Formula, Symmetry, Theory, Net magnetic moment [μB/atom]
zirconium tantalum carbide ZrTa5C2, Pm, r²SCAN, 0.0
Bi2PuO4Te, P4/mmm, r²SCAN, 0.5